First-principles data

When the (211) face of Pb2Rh (I4/mcm) is calculated with r2SCAN, the WF is 4.09 eV. When the (0001) face of Fe6NbGe6 (P6/mmm) (terminated by half a layer of Ge over Ge) is calculated with r2SCAN, the WF is 5.10 eV. When a freestanding sheet of SnPbSe2 (two layers, turned 180°, Pb over Se) is calculated with r²SCAN+rVV10 (remark: doubtful), the WF is 5.40 eV. We ran r²SCAN+rVV10 on the (11-20) surface of Y2ReAl3 (P63/mmc) and found that its WF is 3.83 eV. We ran r2SCAN on the (010) face of Cu3SmBa2O7 (Pmmm) (terminated by Cu3O4 over Ba2SmO3) and found that its WF is 6.18 eV. We ran LDA on a sheet of NbWSnS6 (Cm) (2 layers) and found that its WF is 6.08 eV. We ran PBEsol on the (110) face of Sc3Te4 (C2/m) (7.8 Å film) and found that its WF is 4.20 eV. We ran r2SCAN on the (10-11) surface of Zr3O2 (R-3c) (6.9 Å film) and found that its WF is 2.94 eV. We ran r2SCAN on the (110) surface of PdAl (P213) and found that its WF is 4.61 eV. When the (110) face of AgRuZrSc (P4mm) (6.7 Å film) is calculated with vdW-DF3-opt1, the WF is 4.08 eV. When the (131) face of Th4NiN3 (Cmcm) (no spin) is calculated with r2SCAN, the WF is 2.53 eV. We ran r2SCAN on the (110) face of W2Mo2CH2 (Pbam) and found that its WF is 4.33 eV.